Computed values

Task: estimate the r²SCAN result for Zn2Cu4Ca3 in #12.
Answer: nearest neighbours (Cu–Zn) 2.46 Å and nearest neighbours (Ca–Cu) 2.86 Å

Q: What does r2SCAN+rVV10 give for CoIrTe4 in P2/m?
A: The nearest neighbours (Co–Te) is 2.55 Å and the nearest neighbours (Ir–Te) is 2.64 Å.